Simulation summary

According to r²SCAN+rVV10, ordered CaI0.5Cl1.5 [C2/m, monoclinic] has a formation energy per atom of -2.53 eV per atom.

According to r²SCANh, ordered Mg0.5Zn0.5S [I-42d, tetragonal] has a calculated minimum direct band gap of 4.02 eV, a crystallographic density Dx of 3.02 g cm⁻³ and a signed distance to the hull of all other phases (positive above) of 26 meV per atom.

According to r2SCAN, Sc3MgAl12 [P4/mmm, tetragonal] has an interband contribution to ε2 at 0.5 eV of 46, an interband contribution to ε2 at 0.75 eV of 34, an interband contribution to ε2 at 1 eV of 29, an interband contribution to ε2 at 1.25 eV of 31, an interband contribution to ε2 at 1.5 eV of 31 and an interband contribution to ε2 at 2 eV of 44.

At the r²SCAN+rVV10 level, BiInS [C2/m, monoclinic] shows a formation energy per atom of -0.43 eV per atom.

At the HSE06 level, beta-cristobalite silica [I-42d, tetragonal] ((100) plane strained biaxially by +2.4%, remaining dimensions unchanged) shows a calculated electronic band gap of 7.31 eV. Experimentally, unstrained SiO2 (amorphous) has a band gap of 8.9 eV (approximate).

According to PBEsol+DMFT, Co3PtCu4 [P2/m, monoclinic] ((001)-plane biaxial strain: -0.8%) has a calculated electronic band gap of 0.00 eV.

According to DD-RSH-CAM, a vacant Se site in YSc3Se6 [P21/m, monoclinic] (Wyckoff position 2e at (0.45, 0.25, 0.11)) (remark: further charges may be stable) has a trap level Et − Ev (2+/+) of 1.21 eV, a trap depth Ec − Et (2+/+) of 0.11 eV, a trap level Et − Ev (+/0) of 1.29 eV and a trap depth Ec − Et (+/0) of 0.03 eV.

At the r²SCAN+rVV10 level, La8GeSe3S4(10-11) surface [R-3m, rhombohedral] (outermost layer half a layer of Se2S2, subsurface 4 La) shows an average surface energy of the two slab faces of 1.33 J/m² and a tensile surface stress averaged over both faces and all in-plane directions of 0.2 N/m.

According to HSE06, Sr2MnGe2O7(110) surface [P-421m, tetragonal] (outermost layer Sr, subsurface 2 O, from the bulk band edges) has a surface electron affinity χ of 1.70 eV.

According to r²SCAN+D4, 1T-zirconium disulfide has a crystallographic density Dx of 3.71 g cm⁻³ and a signed distance to the hull of all other phases (positive above) of -57 meV per atom. As measured, ZrS2 (P-3m1) has a density of 3.87 g/cm³ (C6 (CdI2 type), 298 K).

At the r2SCAN level, CaRhPtSi2 [I-4m2, tetragonal] shows a shear modulus of elasticity of 71.1 GPa, a Young's modulus E of 181 GPa, a transverse contraction ratio of 0.28, a crystallographic density Dx of 7.79 g cm⁻³, an inverse volume compressibility of 134 GPa and a Ranganathan–Ostoja-Starzewski anisotropy index of 0.09.

At the r2SCAN level, HfZr3C2 [P-3m1] shows an average Bader volume per Hf atom of 20.4 Å^3, an average Bader volume per Zr atom of 17.8 Å^3 and an average Bader volume per C atom of 14.6 Å^3.

According to r²SCAN+rVV10, Bi3SBr7 [P3m1] has an energy above the hull (EAH) of 15 meV per atom, a cohesive energy of 2.67 eV per atom, a crystallographic density Dx of 5.52 g cm⁻³ and a ΔHf (incl. SOC) of -0.657 eV per atom.

According to r2SCAN, CdGa4P4S [R3m, rhombohedral] (300 K) has a 50% thermal conductivity accumulation frequency at 100 nm grain size of 94 cm^-1 and a 90% thermal conductivity accumulation frequency at 100 nm grain size of 157 cm^-1.

According to vdW-DF-cx, CaZnGeS4 [I-4, tetragonal] has a formation energy per atom of -1.12 eV per atom.

According to r2SCAN, TiP4O12 [C2/c] has a per-atom electron population of the occupied Ti(3d) states of 1.9, an occupied Ti 3d band centre relative to the VBM of -4.63 eV, a per-atom electron population of the occupied P(3p) states of 1.1, an occupied P 3p band centre relative to the VBM of -6.35 eV, a per-atom electron population of the occupied O(2p) states of 4.9 and an occupied O 2p band centre relative to the VBM of -3.64 eV.